Computed values

| crystal | symmetry | method | net magnetic moment [μB/formula unit] |
|---|---|---|---|
| Ba4Cu2MgScO5TeSeF | P4/nmm | HSE06+D3 | 0.00 |
| AuCrO2 | C2/m | rev-vdW-DF2 | 0.00 |
| infinite-layer barium cuprate | - | r2SCAN+U | 0.00 |
| Bi4AsO4Te | Cmmm | r2SCAN meta-GGA | 0.31 |